{"formula": "Nb24InLa7O72", "sg": "Cm, no. 8", "xc": "DFT-r2SCAN", "magnetic moment per atom [μ_B/atom]": 0.0}
{"formula": "CsSc2PaS4", "sg": "R-3m", "xc": "DFT-PBEsol", "magnetic moment per atom [μ_B/atom]": 0.0}
{"formula": "PtSb2S4", "sg": "P21/m, no. 11", "xc": "r2SCAN+rVV10", "magnetic moment per atom [μ_B/atom]": 0.0}
{"formula": "Ba4Zr3S10", "sg": "P21/c", "xc": "r2SCAN+rVV10", "magnetic moment per atom [μ_B/atom]": 0.0}